DFT results

- trigonal CaAcOsO6 in P312: DFT-r2SCAN states at Fermi level with spin-orbit coupling 0.43 per eV per atom
- CsPdPb2 in Cmcm: DFT-r2SCAN states at Fermi level with spin-orbit coupling 0.37 per eV per atom
- tetragonal RuPt in P4/nmm: DFT-r2SCAN states at Fermi level with spin-orbit coupling 0.89 per eV per atom, cohesive energy with spin-orbit coupling 5.65 eV/atom
- rhombohedral LaAu9Sn2 in R-3m: DFT-r2SCAN states at Fermi level with spin-orbit coupling 0.45 per eV per atom
- tetragonal ordered Hf0.5Ti0.5VGe in I4mm: DFT-r2SCAN states at Fermi level with spin-orbit coupling 0.38 per eV per atom
- tetragonal ordered InSb0.5As0.5 in P-4m2: r2SCAN+rVV10 states at Fermi level with spin-orbit coupling 0.00 per eV per atom
- monoclinic MgNiIr2 in Cm: DFT-r2SCAN states at Fermi level with spin-orbit coupling 0.62 per eV per atom, cohesive energy with spin-orbit coupling 4.91 eV/atom
- W2CrRh9 in P4/mmm: DFT-r2SCAN states at Fermi level with spin-orbit coupling 0.73 per eV per atom, cohesive energy with spin-orbit coupling 5.72 eV/atom
- hexagonal Zr5FeSb3 in P63/mcm: DFT-r2SCAN states at Fermi level with spin-orbit coupling 0.56 per eV per atom
- Tl2Cr3Te6 in C2/m: r2SCAN+rVV10 states at Fermi level with spin-orbit coupling 0.25 per eV per atom
- hexagonal Ba2CuAuAs2 in P-6m2: r2SCAN+rVV10 states at Fermi level with spin-orbit coupling 0.06 per eV per atom
- trigonal ordered Hf0.25Ti0.75Zn2 in P3m1: DFT-r2SCAN states at Fermi level with spin-orbit coupling 0.47 per eV per atom, cohesive energy with spin-orbit coupling 2.94 eV/atom
- monoclinic La6SnS5 in C2/m: r2SCAN+rVV10 states at Fermi level with spin-orbit coupling 0.43 per eV per atom
- tetragonal Ca2Pt4InGe3 in P-4m2: DFT-r2SCAN states at Fermi level with spin-orbit coupling 0.45 per eV per atom
- orthorhombic LaIrSn3 in Pmn21: DFT-r2SCAN states at Fermi level with spin-orbit coupling 0.32 per eV per atom
- orthorhombic YPd2Au3 in Imm2: DFT-r2SCAN states at Fermi level with spin-orbit coupling 0.22 per eV per atom
- tetragonal Gd2IrPb in P4/mmm: DFT-r2SCAN states at Fermi level with spin-orbit coupling 0.52 per eV per atom
- monoclinic Pd4Pt2Zn in C2/m: DFT-r2SCAN states at Fermi level with spin-orbit coupling 1.07 per eV per atom
- tetragonal Cr2Ni9Sn in P4/mmm: DFT-r2SCAN states at Fermi level with spin-orbit coupling 0.98 per eV per atom
- Mg6PdSn in P4/mmm: DFT-r2SCAN states at Fermi level with spin-orbit coupling 0.32 per eV per atom
- tetragonal TaNb14Ru in P4/mmm: DFT-r2SCAN states at Fermi level with spin-orbit coupling 1.19 per eV per atom, cohesive energy with spin-orbit coupling 6.48 eV/atom
- tetragonal Hf3Ag2 in I4/mmm: DFT-r2SCAN states at Fermi level with spin-orbit coupling 0.91 per eV per atom
- tetragonal TaNi14Cu in P4/mmm: DFT-r2SCAN states at Fermi level with spin-orbit coupling 1.10 per eV per atom, cohesive energy with spin-orbit coupling 4.74 eV/atom
- tetragonal Sr2CoAuN in P4/mmm: DFT-r2SCAN states at Fermi level with spin-orbit coupling 0.42 per eV per atom
- orthorhombic Pt3Zn2Ga in Cmmm: DFT-r2SCAN states at Fermi level with spin-orbit coupling 0.21 per eV per atom
- tetragonal Sr2Ir3ZnSi4 in P-4m2: DFT-r2SCAN states at Fermi level with spin-orbit coupling 0.53 per eV per atom